DFT results

PET-OMAD-S (machine-learned potential) run on L12 PdAu3 (Pm-3m) finished: volume of the unit cell = 65.05 Å³, number of atoms in the cell = 4
r2SCAN+rVV10 run on RbI2Cl (#198) finished: volume of the unit cell (16 atoms) = 629.0 Å³
r2SCAN run on HgMg3Se4 (Amm2) finished: volume of the unit cell (16 atoms) = 432.8 Å³
r2SCAN run on Ag3AsSe4 (I-42m) finished: volume of the unit cell (Z = 2) = 418.1 Å³
r2SCAN run on YFe2 (#194) finished: volume of the unit cell (12 atoms) = 202.2 Å³
HSE06 run on CuInSnTe4 (#82) finished: volume of the unit cell = 464.9 Å³, number of formula units Z = 2, volume per atom = 33.21 Å³
rev-vdW-DF2 run on W2Se3Te (#156) finished: volume of the unit cell = 130.4 Å³, number of formula units Z = 1
PET-OMat-S (machine-learned potential) run on AgGePSe (#160) finished: volume of the unit cell (hexagonal axes, 12 atoms) = 285.8 Å³
PBEsol run on Fr2NbSeI3Cl2 (#8) finished: volume of the unit cell = 677.1 Å³, number of formula units Z = 2
MACE-MPA-0+D3(BJ) (machine-learned potential) run on SiGe3S8 (I-42m) finished: volume of the unit cell = 520.3 Å³, number of atoms in the cell = 24, volume per atom = 21.68 Å³
PBE run on Cu2FeNbS4 (P-42m) finished: volume of the unit cell = 170.0 Å³, number of atoms in the cell = 8, volume per atom = 21.25 Å³
PBEsol run on Pb7SnTe8 (#225) finished: volume of the unit cell (64 atoms) = 2108 Å³
PBEsol run on BaMg2PtAu (#107) finished: volume of the unit cell = 232.7 Å³, number of formula units Z = 2, volume per atom = 23.27 Å³
rVV10 run on boron nitride (BN) (#187) finished: volume of the unit cell (Z = 2) = 36.24 Å³
SevenNet-0 (machine-learned potential) run on Pt3PdSi4 (#11) finished: volume of the unit cell (Z = 2) = 245.3 Å³
r2SCAN run on hP12-WB2 (P63/mmc) finished: volume of the unit cell (Z = 4) = 109.6 Å³, volume per atom = 9.130 Å³
PBEsol run on lead fluoride (PbF2) (#92) finished: volume of the unit cell = 212.3 Å³, number of atoms in the cell = 12
r2SCAN+rVV10 run on BaHfN2 (#129) finished: volume of the unit cell = 142.0 Å³, number of formula units Z = 2
r2SCAN run on orthorhombic vanadium(III) phosphate (#63) finished: volume of the unit cell (Z = 4) = 256.8 Å³, volume per atom = 10.70 Å³
r2SCAN run on FrYS2 (#166) finished: volume of the unit cell (hexagonal axes, 12 atoms) = 359.6 Å³
r2SCAN run on W3Ru3Cd (#57) finished: volume of the unit cell (Z = 8) = 871.9 Å³
MACE-MPA-0 (machine-learned potential) run on HfRu3B (#221) finished: volume of the unit cell = 69.63 Å³, number of formula units Z = 1, volume per atom = 13.93 Å³
r2SCAN run on CaLa (#164) finished: volume of the unit cell = 163.1 Å³, number of atoms in the cell = 4
TM run on NbMoPd (#129) finished: volume of the unit cell = 96.27 Å³, number of formula units Z = 2, volume per atom = 16.05 Å³
HSE06 run on NaGaTe2 (#122) finished: volume of the unit cell (16 atoms) = 547.1 Å³
r2SCAN run on Ga2AlPSb2 (#156) finished: volume of the unit cell = 156.8 Å³, number of formula units Z = 1, volume per atom = 26.13 Å³
PBEsol run on CaCdNb4O12 (C2/m) finished: volume of the unit cell (Z = 2) = 462.5 Å³, volume per atom = 12.85 Å³
MACE-MPA-0 (machine-learned potential) run on CrPtNi3 (C2/m) finished: volume of the unit cell = 241.4 Å³, number of formula units Z = 4, volume per atom = 12.07 Å³
PBE run on L12 NbZn3 finished: volume of the unit cell = 60.83 Å³, number of atoms in the cell = 4
r2SCAN+rVV10 run on Tl3Bi2NpS6 (#12) finished: volume of the unit cell (Z = 2) = 647.3 Å³
rev-vdW-DF2 run on rock-salt PbSe (Fm-3m) finished: volume of the unit cell (Z = 4) = 234.8 Å³, volume per atom = 29.35 Å³
SevenNet-0+D3(BJ) (machine-learned potential) run on half-Heusler ZrPdGe (#216) finished: volume of the unit cell = 227.6 Å³, number of formula units Z = 4